Computed values

Within r2SCAN+rVV10, CuKRbCl4 (P21/m) is found to have an effective mass of electrons along the crystallographic b axis of 3.6 m_0.
Ga3AsSe3 (Cm) was studied in r2SCAN+rVV10 and r2SCAN, where its most intense Raman peak equals 157 1/cm, its percentage share of the strongest Raman line in the spectrum's area equals 32, its Raman efficiency of the strongest peak equals 2700 ×10⁻⁹ per cm per sr, its Raman efficiency (total) equals 8700 ×10⁻⁹ per cm per sr and its isotropic average of the electronic dielectric tensor equals 7.95.